Formula, Space group, Theory, Result
1T-NbSe₂, #164, DFT (r2SCAN), unit-cell volume (Z = 1) 69.18 Å³; volume per atom 23.06 Å³
tetragonal Pb₂SeTe₂Zn, #107, PET-OMat-S (machine-learned potential), volume of the unit cell 360.9 Å³; number of atoms in the cell 12
Cu2HgPbS2Se2, Fmm2, PET-OMAD-S (machine-learned potential), unit cell volume 741.3 Å³; number of formula units Z 4
tetragonal Ga₅NiSc, #123, DFT (r2SCAN), cell volume 111.5 Å³; number of atoms in the cell 7; volume per atom 15.93 Å³
cubic Co₃Fe₅, #229, DFT-PBEsol, volume of the conventional unit cell 176.0 Å³; number of atoms in the cell 16; volume per atom 11.00 Å³
hexagonal LiNaTe₂, #194, DFT-PBE, conventional cell volume 237.8 Å³; number of atoms in the cell 8; volume per atom 29.72 Å³
orthorhombic AlTi, #51, PET-OMAD-S (machine-learned potential), conventional cell volume (Z = 2) 62.97 Å³; volume per atom 15.74 Å³
hexagonal As₂Hg, #194, DFT (r2SCAN), unit-cell volume (Z = 2) 168.5 Å³
SrTiSn3, P63/mmc, DFT (r2SCAN), cell volume (10 atoms) 265.4 Å³
hexagonal CoSe₂TaTe₂, #187, rVV10, volume of the unit cell (6 atoms) 141.2 Å³; volume per atom 23.53 Å³
trigonal Ga₃N₂Sb, #156, PET-OMat-S (machine-learned potential), unit cell volume (6 atoms) 100.7 Å³; volume per atom 16.78 Å³
monoclinic AlAs₅GaIn₂Sb, #8, MACE-MPA-0 (machine-learned potential), volume of the conventional unit cell 559.8 Å³; number of formula units Z 2; volume per atom 27.99 Å³